* LaCoIrP2 in I-4m2: r2SCAN formation energy relative to the convex hull 70 meV atom⁻¹, energy of cohesion 5.52 eV per atom, DOS at EF 0.55 per eV per atom, unrenormalised electronic heat capacity coefficient 6.45 mJ/(mol K²), calculated density 8.78 g/cc, formation energy per atom including spin-orbit coupling -1.007 eV per atom
* Hf6CuAl2 in P-62m: r2SCAN formation energy relative to the convex hull 13 meV atom⁻¹, energy of cohesion 5.74 eV per atom, DOS at EF 0.72 per eV per atom, unrenormalised electronic heat capacity coefficient 15.30 mJ/(mol K²), calculated density 11.14 g/cc, formation energy per atom including spin-orbit coupling -0.274 eV per atom
* RbZn3(CO3)4 in #155: r2SCAN formation energy relative to the convex hull 84 meV atom⁻¹, energy of cohesion 4.98 eV per atom, DOS at EF 0.29 per eV per atom, unrenormalised electronic heat capacity coefficient 13.6 mJ/(mol K²), calculated density 3.93 g/cc
* Sc2V4In3C3 in C2/c: r2SCAN formation energy relative to the convex hull 43 meV atom⁻¹, energy of cohesion 5.28 eV per atom, DOS at EF 0.56 per eV per atom, unrenormalised electronic heat capacity coefficient 15.8 mJ/(mol K²), calculated density 6.35 g/cc